Calculated properties

We ran VASP (LDA) on knock-on displacement of Si in SiC at a strain of −1% and found that its displacement threshold T_d is 25.6 eV, its threshold electron beam energy for displacement damage is 261 keV, its formation energy E_f of the Frenkel pair is 14.1 eV and its return barrier E_b is 1.23 eV.
We ran VASP (LDA) on Hg knocked out of InAs at −1.1% strain and found that its displacement threshold T_d is 6.85 eV, its threshold electron beam energy for displacement damage is 438 keV, its return barrier E_b is 0.303 eV and its relaxation volume per defect pair is -18.0 Å³.